DFT results

We ran HSE on monoclinic Ca2 O6 Pa1 Rb3 [C2/m] and found that its calculated energy band gap is 5.30 eV.